Crystal  Space group  Functional  Electronic density of states at the Fermi level N(E_F) [per eV per atom]
Ca3LaZn4  P4/mmm  DFT (r2SCAN)  0.52